Simulation summary

Within GGA-PBEsol, indium orthoarsenate (space group I41/a) (remark: doubtful) is found to have a hole eff. mass (directional harmonic avg.) of 2.833 m_e. Within GGA-PBEsol, Cs2PdF6 (space group P-3m1) (at 5 GPa) is found to have a lowest zone-centre optic mode frequency (negative when imaginary) of 77.15 cm-1, an average ε∞ of 3.023, a static refractive index n(0) averaged over directions of 1.739 and an optical birefringence (extraordinary minus ordinary) of -0.029. Mg3Ni4Ga2 (space group C2/m) was studied in r2SCAN meta-GGA, where its unscreened Drude plasma energy equals 5.07 eV, its unscreened plasma energy (minimum over polarisation directions) equals 3.77 eV, its first (lowest) plasmon energy equals 14.01 eV, its localized surface plasmon resonance quality factor −ε1/ε2 at 633 nm equals 0.51, its opaque-surface solar absorptance α_sol equals 37 % and its light transmittance τv of a 10 nm layer equals 35 %. Li_Be in BeSiAsP (space group Cc) was studied in r2SCAN with HSE06 band edges, where its trap level Et − Ev (0/1-) equals 0.05 eV and its trap depth Ec − Et (0/1-) equals 1.66 eV. Within r2SCAN meta-GGA, CaLu2O4 (space group Pnma) is found to have a high-frequency dielectric constant ε∞ of 3.99, a lowest Γ-point optical vibrational wavenumber of 40 cm-1 and a highest zone-centre vibrational frequency including the LO shift of 660 cm-1. Within r2SCAN+rVV10 shifted to the HSE06 gap, RbNaCdSe2 (space group P3m1) is found to have a theoretical onset–gap separation (E_onset − E_gap) of 0.08 eV, a photon energy hν at the 10 per micron onset of direct absorption of 2.99 eV, an α at 589 nm (direct transitions only) of 2.7 per μm and a η_max of an ideal 0.5 μm thick solar cell (direct transitions only) of 25.7 %. Within r2SCAN+rVV10, LiPu3Cl8 (space group R-3m) is found to have a saturation magnetic polarisation Js of 0.65 T and a spin polarization at the Fermi level of 100 %. Within r2SCAN meta-GGA, NbWMoMn (space group F-43m) is found to have a Nb 4d orbital occupancy per atom of 4.2, a band center ε_4d − EF of occupied Nb states of -2.92 eV, a W 5d orbital occupancy per atom of 4.8, a band center ε_5d − EF of occupied W states of -3.04 eV, a Mo 4d orbital occupancy per atom of 5.4 and a band center ε_4d − EF of occupied Mo states of -2.85 eV. La2AgAl3 (space group P63/mmc) was studied in r2SCAN meta-GGA, where its C11 equals 135 GPa, its C12 equals 43.0 GPa, its C13 equals 42.9 GPa, its C33 equals 123 GPa and its C44 equals 40.6 GPa. Within r2SCAN meta-GGA, BaAl4S7 (space group Pmn21) is found to have a total (electronic + ionic) dielectric constant of 12.8. La2Pd4AgZn3 (space group P-4m2) was studied in r2SCAN meta-GGA, where its formation energy per atom equals -0.62 eV/atom. CuZrNS (space group R-3m) was studied in r2SCAN meta-GGA, where its B/G ratio equals 2.41, its speed of longitudinal sound waves equals 6.24 km/s, its sound velocity vT (shear mode) equals 3.22 km/s, its mean sound velocity vm equals 3.61 km/s, its characteristic Debye temperature Θ equals 443 K and its κL,min equals 1.2 W/(m·K).